Computed values

CoMnZn₂ (I4/mmm, No. 139) by PBEsol+SOC (remark: other calculations of this phase find no net moment) → net moment 4.56 μB/formula unit
W5Re2O22 (C2) by r2SCAN+U+rVV10 → net moment 0.00 μB/formula unit
Ag₄Ga₃O₃₂S₈Sc (C2/m, No. 12) by r2SCANh → net moment 0.00 μB/formula unit
O₆Si₂Sn (C2/c, No. 15) by r2SCAN+rVV10 → net moment 0.00 μB/formula unit
AgI₂LaSe (R3̄m, No. 166) by r2SCAN+rVV10 → net moment 0.00 μB/formula unit
MgO₆Ti₂Zn (R3, No. 146) by HSE06 → net moment 0.00 μB/formula unit
Ag₂BKS₃ (C2/c, No. 15) by r2SCAN+rVV10 → net moment 0.00 μB/formula unit
AlCuTi (Imma, No. 74) by r2SCAN → net moment 1.3 μB/formula unit
AlBS₄Zn (I4̄, No. 82) by r2SCAN → net moment 0.00 μB/formula unit
Ba₂O₉V₃ (P2₁, No. 4) by r2SCAN+U → net moment 0.00 μB/formula unit
potassium thioantimonate (Fmm2, No. 42) by r2SCAN+rVV10 → net moment 0.00 μB/formula unit
BiDyPt (F4̄3m, No. 216) by r2SCAN (remark: other calculations of this phase find no net moment) → net moment 4.90 μB/formula unit
A15 Cr₃Ga (Pm3̄n, No. 223) by B3LYP (remark: in its own antiferromagnetic order) → net moment 0.00 μB/formula unit
Ba3CuBeO5 (P21/m) by r2SCAN (remark: the magnetic order is undecided) → net moment 1.0 μB/formula unit
Al₈CoFe₂ (C2/m, No. 12) by r2SCAN → net moment 0.00 μB/formula unit
helvine (Be₃Mn₄O₁₂SSi₃) by BEEF-vdW (remark: in its own antiferromagnetic order) → net moment 0.00 μB/formula unit
KLa₂NbO₆ (C2/m, No. 12) by r2SCAN → net moment 0.00 μB/formula unit
Bi₅Ga₂O₁₂ (C2/m, No. 12) by r2SCAN (remark: the magnetic order is undecided) → net moment 0.97 μB/formula unit
Cr3ZrCN3 (P3m1) by PBEsol → net moment 0.42 μB/formula unit
Mn2FeSb (F-43m) by PBEsol (remark: doubtful; another spin order may be lower) → net moment 3.00 μB/formula unit
B₆NiO₁₂Sr₂ (R3̄, No. 148) by PBE+U (remark: another spin order may be lower) → net moment 2.00 μB/formula unit
Pb6HBr13 (C2/m) by r2SCAN+rVV10 → net moment 0.00 μB/formula unit
MnO₅V₂ (Cmcm, No. 63) by HSE06 → net moment 0.00 μB/formula unit
Mn₃NbScV (P6₃mc, No. 186) by r2SCAN → net moment 3.64 μB/formula unit